Calculated properties

compound & symmetry & system & theory & remark & result \\
\hline
tetragonal NbP(103) on top of cubic Lu2O3(110) & - & - & r2SCAN+rVV10 & - & minimum atom–atom distance between film and substrate 2.07 Å; interface dipole Δ 2.33 eV \\
Sc6Pd5Bi & Immm & - & r²SCAN & - & imaginary part of the interband dielectric function at 3 eV 7.5; imaginary part of the interband dielectric function at 5 eV 12 \\
BaY2F8 & C2/m & - & r²SCAN & - & energy separation between the two highest valence bands 0.20 eV \\
antifluorite Mg2Si & - & - & r²SCAN & - & total magnetic moment per atom 0.00 μB/atom \\
PoAlGaTe4 & I-4 & - & PBEsol & doubtful & directionally averaged hole effective mass (harmonic mean) 0.881 m_e \\
Ca7Si2Bi2 & R-3m & temperature: 900, bands: hse06, carriers: holes, doping: 19 & strained cells' stresses (r2SCAN) & - & P-wave modulus (AMSET input) 63 GPa \\
Li2CoI4 & I-42m & - & r2SCAN+U+rVV10 & - & Bader volume averaged over Li sites 4.1 Å^3; Bader volume averaged over Co sites 15.6 Å^3; Bader volume averaged over I sites 53.8 Å^3 \\
Sc2C & P-3m1 & at 16 GPa & r²SCAN & - & optical reflectance for 589 nm light 37.54 %; refractive index at 589 nm 2.942; refractive index at 193 nm 1.653; extinction coefficient k at 193 nm 1.452 \\
Li5ReO6 & C2/m & lithium interstitial & r2SCAN with HSE06 band edges & further charges may be stable & emission FWHM at 300 K for hole capture in charge state 0 0.66 eV \\
m-ZrO2 & - & aluminum substituting for zirconium next to the fluorine interstitial & HSE06 & Al_Zr–F_i(0) can rearrange into a lower defect; Al_Zr–F_i can rearrange into a lower defect; the host may rearrange around F_i(0); F_i can rearrange into a lower defect & pair binding energy (positive if bound) for (Al_Zr–F_i)^{×} formed from Al_Zr^{×} + F_i^{×} 2.02 eV \\
C4H4KN3O5 & P21/c & - & r2SCAN+rVV10 & - & effective electron mass at 2° to the a direction 1.9 m_e; electron effective mass in a direction tilted 2 degrees from the perpendicular to the ab plane 7.5 m_e; electron effective mass along the b axis 20 m_e \\
Ba2Te3O10 & C2/m & - & r²SCAN & - & dE_g/dP -148 meV/GPa; calculated V(dE_g/dV) 7.25 eV; calculated aV (lowest direct gap) 6.85 eV; hydrostatic bulk modulus 49.0 GPa \\